Calculated properties

DFT (r2SCAN) gives Co45Fe28B22Sc5 metallic glass (remark: a learned potential made the glass) a harmonic heat capacity (100 K) of 0.231 J/(g K), a harmonic heat capacity (150 K) of 0.331 J/(g K), a harmonic heat capacity (200 K) of 0.392 J/(g K), a harmonic heat capacity (250 K) of 0.430 J/(g K), a harmonic heat capacity (300 K) of 0.456 J/(g K) and a harmonic heat capacity (400 K) of 0.486 J/(g K).